Simulation summary

compound	space group	theory	result
PtCuPO2	Cmc21, orthorhombic	MACE-MPA-0 (machine-learned potential)	volume of the conventional unit cell 284.7 Å³; number of formula units Z 4; volume per atom 14.24 Å³
RbMoF4	P4/mbm, tetragonal	r2SCAN meta-GGA	volume of the conventional unit cell 206.2 Å³; number of atoms in the cell 12; volume per atom 17.18 Å³
Li2TeBr4I2	I4/m, tetragonal	MACE-MPA-0 (machine-learned potential)	volume of the conventional unit cell 688.6 Å³; number of atoms in the cell 18
MoRh2	P63/mmc, hexagonal	r2SCAN+rVV10	volume of the conventional unit cell 86.79 Å³; number of atoms in the cell 6
aluminum tantalate	I-4m2, tetragonal	vdW-DF2	volume of the conventional unit cell 147.5 Å³; number of formula units Z 2
Hf2ZrVZn2Ga2	C222, orthorhombic	PET-OMat-S (machine-learned potential)	volume of the conventional unit cell 276.2 Å³; number of atoms in the cell 16
Rb5AgSe3	P-62m, hexagonal	DFT (PBE)	volume of the conventional unit cell 383.5 Å³; number of atoms in the cell 9; volume per atom 42.61 Å³
TbAu2In	Fm-3m, cubic	DFT (PBE)	volume of the conventional unit cell 349.2 Å³; number of atoms in the cell 16
YNi2In4	Pnma	r2SCAN meta-GGA	volume of the conventional unit cell 547.4 Å³; number of formula units Z 4; volume per atom 19.55 Å³
Pb2TiTaO6	P4/mmm, tetragonal	r2SCAN meta-GGA	volume of the conventional unit cell (10 atoms) 129.1 Å³
copper germanium telluride	Cm, monoclinic	BEEF-vdW	volume of the conventional unit cell 341.5 Å³; number of formula units Z 2; volume per atom 28.46 Å³
rock-salt hafnium nitride	-	SCAN	volume of the conventional unit cell (8 atoms) 90.95 Å³
ZnSe	P42/mnm	Stillinger-Weber (force field)	volume of the conventional unit cell (Z = 4) 201.5 Å³; volume per atom 25.18 Å³
Ti2PdSb3	P-4m2, tetragonal	PET-OMAD-S (machine-learned potential)	volume of the conventional unit cell (Z = 1) 118.0 Å³
Al2Cu	P4/mmm	PET-OMat-S (machine-learned potential)	volume of the conventional unit cell 48.77 Å³; number of atoms in the cell 3
NbNi3	Pmmn	r2SCAN meta-GGA	volume of the conventional unit cell (8 atoms) 96.32 Å³